crystal; symmetry; functional; vibrational free energy (50 K) [meV/atom]; vibrational free energy (100 K) [meV/atom]; vibrational free energy (200 K) [meV/atom]; vibrational free energy (298 K) [meV/atom]; vibrational free energy (600 K) [meV/atom]; vibrational free energy (1000 K) [meV/atom]
ZnMnSnO4; P4122; r²SCAN+U; 61; 60; 50; 33; -57; -232